Computed values

Calculations on In3BNAs3 [Cm] with DFT (r2SCAN) yield a volume of the unit cell (16 atoms) of 344.0 Å³ and a volume per atom of 21.50 Å³. Calculations on Ga2AlN3 [P3m1] with PET-OMat-S+D3(BJ) (machine-learned potential) yield a volume of the unit cell of 133.6 Å³, a number of formula units Z of 2 and a volume per atom of 11.14 Å³. With r²SCAN+U, we obtain for Co$_{2}$CsP$_{6}$O$_{18}$ [C2/m] a volume of the unit cell of 774.4 Å³, a number of atoms in the cell of 54 and a volume per atom of 14.34 Å³. With MACE-MPA-0 (machine-learned potential), we obtain for ScW intermetallic [P4/nmm] a volume of the unit cell (Z = 2) of 77.53 Å³. With DFT (r2SCAN), we obtain for Zr4BeB7 [P-6m2] a volume of the unit cell of 127.2 Å³, a number of formula units Z of 1 and a volume per atom of 10.60 Å³. Calculations on Bi$_{4}$Te$_{3}$Se$_{3}$ [R3m] with HSE06+D3 yield a volume of the unit cell (hexagonal axes) of 889.8 Å³, a number of formula units Z of 3 and a volume per atom of 29.66 Å³. Calculations on ordered Ba$_{2.5}$Ca$_{0.5}$Mg$_{2}$ [P4/mmm] with DFT (r2SCAN) yield a volume of the unit cell (10 atoms) of 445.7 Å³. With DFT-PBEsol, we obtain for MgSr$_{2}$TeO$_{6}$ [C2/m] a volume of the unit cell (Z = 2) of 248.2 Å³.